Calculated properties

LaYAu<sub>3</sub> in Cmcm by r²SCAN => formation enthalpy -0.92 eV/atom
LiCaMoO<sub>4</sub>Cl in P2<sub>1</sub>/m by r²SCAN => formation enthalpy -2.53 eV/atom
PtAg<sub>2</sub> in P-3m1 by r²SCAN => formation enthalpy -0.06 eV/atom
IrSi<sub>4</sub>P<sub>4</sub> in P1 by r²SCAN => formation enthalpy -0.35 eV/atom
Zn<sub>15</sub>Os(CO<sub>3</sub>)<sub>16</sub> in R-3 by r²SCAN => formation enthalpy -1.51 eV/atom
CaAcZn<sub>2</sub> in Fm-3m by r²SCAN => formation enthalpy -0.28 eV/atom
BaIn<sub>2</sub>Te<sub>4</sub> in P4/nbm by r2SCAN+rVV10 => formation enthalpy -0.96 eV/atom
Fr<sub>4</sub>RhO<sub>4</sub> in C2/m by r2SCAN+rVV10 => formation enthalpy -1.26 eV/atom
SrLa<sub>2</sub>P in R3m by r2SCAN+rVV10 => formation enthalpy -0.86 eV/atom
Sc<sub>4</sub>InN<sub>2</sub>S in P-6m2 by r²SCAN => formation enthalpy -1.72 eV/atom
VNiGa in I4mm by r²SCAN => formation enthalpy -0.29 eV/atom
Cs2KBi in P63/mmc by r2SCAN+rVV10 => formation enthalpy -0.53 eV/atom
Sc5PdCu4 in P4/mmm by r²SCAN => formation enthalpy -0.40 eV/atom
Mo<sub>3</sub>WO<sub>12</sub> in P1 by r²SCAN => formation enthalpy -2.13 eV/atom
CdCu<sub>3</sub>O<sub>4</sub> in R-3m by PBEsol => formation enthalpy -0.59 eV/atom
Ta<sub>2</sub>WTc in Fm-3m by r²SCAN => formation enthalpy -0.32 eV/atom
cubic Laves phase HfZn<sub>2</sub> by r2SCAN+D4 => formation enthalpy -0.28 eV/atom
La<sub>5</sub>Ni<sub>4</sub>Cu<sub>2</sub>In<sub>11</sub> in Cmmm by r²SCAN => formation enthalpy -0.49 eV/atom
GaAlBSb<sub>3</sub> in C222<sub>1</sub> by PET-MAD-S 1.6 (machine-learned potential) => formation enthalpy 0.02 eV/atom
TaMo in Cmmm by r²SCAN => formation enthalpy -0.20 eV/atom
Sb(TeO<sub>3</sub>)I in R32 by r²SCAN => formation enthalpy -0.99 eV/atom
PbMgPuO<sub>6</sub> in P-31c by r²SCAN => formation enthalpy -2.08 eV/atom
AgCNSe in Pnnm by HSE06 => formation enthalpy 0.25 eV/atom
Ga<sub>2</sub>Se<sub>3</sub> in R-3 by HSE06 (remark: doubtful: it includes the strain energy of another functional's geometry) => formation enthalpy -0.47 eV/atom [experiment: Ga2Se3 (phase not stated): formation enthalpy = -406 kJ/mol (298 K, emf cell)]
Cs<sub>3</sub>RuO<sub>4</sub> in I4/mmm by TM (remark: doubtful: it includes the strain energy of another functional's geometry) => formation enthalpy -1.28 eV/atom
BiMn2O5 in Pbam by optB88-vdW => formation enthalpy -1.84 eV/atom
NiZnGa in P42/mmc by HSE06 (remark: doubtful: it includes the strain energy of another functional's geometry) => formation enthalpy -0.31 eV/atom
Hf<sub>4</sub>AlC<sub>2</sub>Se in P-6m2 by GAM => formation enthalpy -0.44 eV/atom
TiFe<sub>6</sub>Al<sub>6</sub> in Immm by r²SCAN => formation enthalpy -0.29 eV/atom
VCrPd<sub>6</sub> in P4/mmm by r²SCAN => formation enthalpy -0.23 eV/atom
ScMn<sub>2</sub>Ga<sub>2</sub> in I4/mmm by r²SCAN => formation enthalpy -0.37 eV/atom
YZnAl<sub>3</sub> in I4mm by r²SCAN => formation enthalpy -0.39 eV/atom